First-principles data

formula	symmetry	case	functional	remark	result
barium pyroborate (Ba2B2O5)	P2_1/c	(001) surface, half a layer of O termination above BO, B, BaO2, Ba, O, O, Ba, BaO2, B, BO, 2 O and BO, from the bulk band edges	HSE	-	E_vac − E_VBM 6.04 eV
CCo6Pd3	P6_3/mmc	-	r²SCAN	-	enthalpy of formation 0.40 eV atom⁻¹
ordered Ga0.75Al0.25N	P-43m	V_Al defect, growth conditions most conducive to defect formation	r2SCAN with HSE06 band edges	-	formation energy at the VBM for charge state +3 4.70 eV; formation energy at the VBM for charge state +2 5.48 eV; formation energy at the VBM for charge state +1 6.66 eV; formation energy at the VBM for charge state -2 11.27 eV; formation energy at the VBM for charge state -3 14.21 eV
Cu2F9NaRb3	P-3m1	-	r²SCAN	-	enthalpy of formation -2.51 eV atom⁻¹
MnO6WZn	P4_2nm	-	r2SCAN+U and HSE06	-	electronic part of the relative permittivity (εel) 6.43; ionic part of the relative permittivity 20.6; real part of the refractive index 2.54; birefringence magnitude 0.100; below-gap reflectance 0.189; electronic dipole polarizability 14.4 Å³ per formula unit
HfP4V6	P-6m2	-	r²SCAN	-	electronic DOS at the Fermi energy 0.56 per eV per atom
tetragonal spinel cobalt manganite	-	-	r2SCAN+U	-	average Co vibrational frequency ωav 207 1/cm; average Mn vibrational frequency ωav 278 1/cm; average O vibrational frequency ωav 445 1/cm
TlAg2AsSe4	I222	-	r2SCAN+rVV10	-	Tl 6s electron count per atom (filled states) 1.9; mean energy of the filled thallium 6s states measured from the Fermi level -5.20 eV; Tl 6p electron count per atom (filled states) 1.0; Ag 4d electron count per atom (filled states) 9.8; mean energy of the filled silver 4d states measured from the Fermi level -4.35 eV; As 4s electron count per atom (filled states) 1.5
Al4Au4Mg3	Immm	-	r²SCAN	-	incompressibility 95 GPa
AuCsSSe2	C2/c	-	r2SCAN+rVV10	-	electron band mass 0.51 m0
CaLa2Ni2	P4/mbm	-	r²SCAN	elastically unstable	single-crystal elastic constant C11 24.7 GPa; single-crystal elastic constant C12 66.5 GPa; single-crystal elastic constant C13 36.1 GPa; single-crystal elastic constant C33 60.0 GPa; single-crystal elastic constant C44 10.2 GPa; single-crystal elastic constant C66 8.6 GPa
LiPN2	I-42d	at 300 K	r²SCAN	-	percentage ratio of third-order to harmonic forces under classical thermal sampling 12; 100 × τ_4ph⁻¹/τ_total⁻¹ for heat-carrying modes 4; wave-like tunneling share of κL in percent 1